Calculated properties

Ruddlesden–Popper Li$_2$SrNb$_2$O$_7$ (No. 139), (001) plane strained biaxially by -1% by HSE06 => calculated E$_{gap}$ 3.0 eV
ordered Ba$_{1.5}$Sr$_{0.5}$BeO$_3$ (No. 164) by HSE06 => calculated E$_{gap}$ 3.7 eV
BeHf (Cmcm) by HSE06 => calculated E$_{gap}$ 0.0 eV
InAu$_2$Bi (No. 38) by r²SCAN => calculated E$_{gap}$ 0.0 eV
LiInSn$_2$Sb$_4$ (No. 121) by HSE06 => calculated E$_{gap}$ 0.3 eV
MgTiNi2 (Fm-3m) by HSE06 => calculated E$_{gap}$ 0.0 eV
BaPt$_2$Li$_4$ (No. 139), lattice fixed to that of BaPt$_2$Au$_4$ by HSE03 => calculated E$_{gap}$ 0.0 eV
Li$_4$CuCo$_5$O$_{12}$ (No. 5) by r2SCAN+U => calculated E$_{gap}$ 1.3 eV